Crystal; Symmetry; Method; Theoretical Eg [eV]
Al4CaAs4; P3m1; DFT-r2SCAN; 0.69